1. Ba₃Ga₃Ge₂TaO₁₄ (space group P321): r²SCAN mass density 5.75 g/cm3, ΔE vs. competing phases -21 meV/atom, cohesive energy 5.64 eV per atom
2. PrAl2Si2 (space group P-3m1): r²SCAN mass density 3.92 g/cm3, ΔE vs. competing phases 6 meV/atom, D(EF) 0.34 per eV per atom
3. a-Ta₀.₇₄Ti₀.₂₆O₂.₃₇: r²SCAN+rVV10 (remark: a learned potential made the glass) ρ 6.85 g/cm3
4. CsYZnTe₃ (space group Cmcm): r²SCAN mass density 5.02 g/cm3, ΔE vs. competing phases -22 meV/atom, cohesive energy 3.50 eV per atom; vs experimental value: density 5.229 g/cm³ (orthorhombic, 153 K, X-ray density)